First-principles data

Task: estimate the DFT-r2SCAN result for ReV6W [P4/mmm, tetragonal].
Answer: unit-cell volume 109.4 Å³, number of formula units Z 1 and volume per atom 13.68 Å³

Task: estimate the r²SCAN+D3(BJ) result for face-centered cubic Al.
Answer: unit-cell volume (4 atoms) 62.63 Å³

Q: What does DFT-r2SCAN give for ZrTiC [F-43m]?
A: The unit-cell volume is 745.4 Å³ and the number of formula units Z is 16.

Q: What does PBE+D3(BJ) give for Ag3Ga3Se5Te [Cm]?
A: The unit-cell volume is 586.7 Å³ and the number of atoms in the cell is 24.

Q: What does r²SCAN+D4 give for AcF6Ga [R-3m, rhombohedral]?
A: The unit-cell volume (hexagonal axes) is 304.7 Å³, the number of formula units Z is 3 and the volume per atom is 12.70 Å³.

Task: estimate the r²SCAN+U result for F6MnNp [R-3, rhombohedral].
Answer: unit-cell volume (hexagonal axes) 416.2 Å³, number of atoms in the cell 24 and volume per atom 17.34 Å³

Q: What does DFT-PBEsol give for BaCoOS [P21/m, monoclinic]?
A: The unit-cell volume (Z = 2) is 143.2 Å³.

Task: estimate the DFT-PBEsol result for NbTa10 [C2/m, monoclinic].
Answer: unit-cell volume (22 atoms) 388.3 Å³

Task: estimate the DFT-r2SCAN result for F2Mn3O2 [C2/m, monoclinic].
Answer: unit-cell volume 179.6 Å³ and number of formula units Z 2

Task: estimate the DFT-r2SCAN result for Ca3Ga3O14SbSi2 [P321, trigonal].
Answer: unit-cell volume 283.6 Å³ and number of atoms in the cell 23

Q: What does DFT-r2SCAN give for LaScPd2Sn2 [P-3m1]?
A: The unit-cell volume (Z = 1) is 135.9 Å³.

Task: estimate the DFT-PBEsol result for CHf3N3Ta [Pmm2, orthorhombic].
Answer: unit-cell volume 90.67 Å³ and number of atoms in the cell 8